CsAuI2Cl in I4/mmm | r²SCAN+rVV10 | CBM effective mass 0.19 m_0
Li2SrSiO4 in P3_121 | DFT-r2SCAN | specific heat at constant volume at 298 K 0.718 J g⁻¹ K⁻¹
La2Te in I4/mmm | r²SCAN+rVV10 | unscreened Drude plasma energy 3.52 eV | minimum principal-axis bare plasma energy ħω_p,min 2.14 eV | lowest plasmon energy 11.91 eV | plasmonic quality factor −ε_1/ε_2 at 633 nm 0.56 | solar energy absorption of an opaque layer 42 % | T_lum (film thickness 10 nm) 43 %
TaW4Cr4 in I4/mmm | SevenNet-0 (machine-learned potential) | atomic volume 14.3 A^3/atom
pre-perovskite PbTiO3 in I4/m | DFT-r2SCAN | V_zz at the Pb nucleus -37.4 ×10²¹ V/m² | η of the EFG at Pb 0.35 | V_zz at the Ti nucleus 1.40 ×10²¹ V/m² | η of the EFG at Ti 0.60 | Ti quadrupolar coupling constant C_Q (absolute value) 8.38 MHz | highest zero-field quadrupole resonance frequency of the Ti nuclei 1.73 MHz
NbTaV in Imma | DFT (LDA) | average DOS within approximately ±0.2 eV of the Fermi level 1.300 states/eV per atom
bismuth oxyselenide (112)/tungsten diselenide (0001) | r²SCAN+rVV10 | W_sep 0.37 J/m2 | minimum distance across the interface d_min 3.36 Å | interfacial dipole 0.02 eV
RbBa2IO6 in R-3 | DFT-r2SCAN | density of states effective mass for electrons 0.60 m_0 | effective conduction band density of states (300 K) 1.2e+19 cm^-3 | energy separation between the two lowest conduction bands 2.30 eV | effective mass of a hole (m*_h) 2.9 m_0 | valence band DOS mass 5.7 m_0 | 300 K effective density of valence-band states N_V 3.4e+20 cm^-3
Sc3RhIn2AlGe2 in Amm2 | DFT-r2SCAN | 5p orbital population per In atom (occupied states) 2.3 | band center ε_5p − E_F of occupied In states -3.86 eV | 3p orbital population per Al atom (occupied states) 2.2 | band center ε_3p − E_F of occupied Al states -4.06 eV | 4s orbital population per Ge atom (occupied states) 1.3 | band center ε_4s − E_F of occupied Ge states -9.40 eV
TiRuSn in Pnma | DFT-r2SCAN | 3d orbital population per Ti atom (occupied states) 2.9 | band center ε_3d − E_F of occupied Ti states -2.02 eV | 4d orbital population per Ru atom (occupied states) 7.6 | band center ε_4d − E_F of occupied Ru states -2.52 eV | 5s orbital population per Sn atom (occupied states) 1.3 | band center ε_5s − E_F of occupied Sn states -8.55 eV
Sr(HF2)2 in Fddd, (210) surface | DFT-r2SCAN | E_surf 0.38 J/m2
La5CoGa in C2/c | DFT-r2SCAN | Ga quadrupolar coupling constant C_Q (absolute value) 15.6 MHz | highest zero-field quadrupole resonance frequency of the Ga nuclei 7.88 MHz